AgFe$_{64}$Si$_{63}$ (Pm$\bar{3}$m) by PBEsol → net magnetic moment 0.00 μB per formula unit
BaSrCaFeO5 (Imm2) by optB86b-vdW (remark: doubtful; another spin order may be lower) → total spin moment 2.76 μB per formula unit